DFT results

Compound; Space group; Functional; Remark; Reaction energy for loss of solid Te [eV per Te atom]
CaGeTe₂; #6; r2SCAN+rVV10; the crystal is unstable; -0.05